First-principles data

Within r²SCAN+rVV10 with HSE06 band edges, the CsF(110) [Fm-3m]/CuInSe2(110) [I-42d] interface is found to have a valence offset (film less substrate) of -3.40 eV and a conduction offset (film less substrate) of 3.20 eV.

Within r2SCAN meta-GGA, rhombohedral CaBiO3 [R3] is found to have an elastic constant (C11) of 195 GPa, an elastic constant (C12) of 105 GPa, an elastic constant (C13) of 62.6 GPa, an elastic constant (C33) of 126 GPa, an elastic constant (C44) of 50.1 GPa and an elastic constant (C14) of 0.6 GPa.

Within r2SCAN meta-GGA, RuSi4P4 [P1] is found to have a largest longitudinal e of 0.24 C/m², a largest longitudinal d of 1.4 pC/N, a largest shear d of 2.3 pC/N, a size of hydrostatic d of 1.1 pC/N, a largest longitudinal g of 9.0 mV m/N and a largest thickness coupling k2 of 0.2 %.

monoclinic SrPt2Sb2 [C2/m] was studied in r2SCAN meta-GGA, where its resistivity times mean free path along worst axis equals 18.0 ×10⁻¹⁶ Ω m².